Calculated properties

When the complex formed by a substitutional germanium impurity at the zirconium site and a substitutional tantalum impurity at the zirconium site in monoclinic zirconia in P21/c is calculated with PBE0, the (+2/+1) level relative to the valence band maximum is 0.70 eV and the (+1/−1) level relative to the valence band maximum is 3.97 eV.

We ran DD-RSH-CAM on a missing bromine atom in C15H12Br2N2O3 in Cc and found that its (0/−1) level relative to the valence band maximum is 3.69 eV and its (0/−1) level's depth below the conduction band minimum is 0.86 eV.

We ran r2SCAN with HSE06 band edges on a substitutional fluorine impurity at the sulfur site in zinc blende magnesium sulfide and found that its (+1/0) level relative to the valence band maximum is 3.59 eV, its (+1/0) level's depth below the conduction band minimum is 0.94 eV, its (0/−1) level relative to the valence band maximum is 3.77 eV and its (0/−1) level's depth below the conduction band minimum is 0.75 eV.

When the complex formed by a substitutional carbon impurity at the gallium site and a substitutional phosphorus impurity at the nitrogen site in gallium nitride is calculated with hybrid DFT (HSE06) (remark: C_Ga–P_N(+1) can rearrange into a lower defect; C_Ga–P_N can rearrange into a lower defect; at or just beyond a band edge in HSE06), the (+1/0) level relative to the valence band maximum is 3.26 eV and the (+1/0) level's depth below the conduction band minimum is -0.06 eV.

When a missing sulfur atom in B1 Ba1 Bi1 S4 in C2/m (Wyckoff position 4i (0.34, 0, 0.95)) is calculated with DD-RSH-CAM (remark: further charges may be stable), the (+2/0) level relative to the valence band maximum is 2.06 eV, the (+2/0) level's depth below the conduction band minimum is 1.21 eV, the (0/−2) level relative to the valence band maximum is 2.12 eV and the (0/−2) level's depth below the conduction band minimum is 1.14 eV.

We ran r2SCAN+rVV10 with HSE06 band edges on a substitutional tin impurity at the indium site in In1 S3 Sc1 in Cmc21 and found that its (+1/−1) level relative to the valence band maximum is 1.65 eV and its (+1/−1) level's depth below the conduction band minimum is 1.02 eV.

We ran r2SCAN with HSE06 band edges on a missing zinc atom in ZnSc2S4 thiospinel and found that its (+2/−2) level relative to the valence band maximum is 0.40 eV and its (+2/−2) level's depth below the conduction band minimum is 1.17 eV.

When As on Al's site in Al4Sb3As in P-43m is calculated with r2SCAN+rVV10 with HSE06 band edges, the (+2/+1) level relative to the valence band maximum is 0.16 eV, the (+2/+1) level's depth below the conduction band minimum is 1.26 eV, the (+1/0) level relative to the valence band maximum is 0.61 eV and the (+1/0) level's depth below the conduction band minimum is 0.80 eV.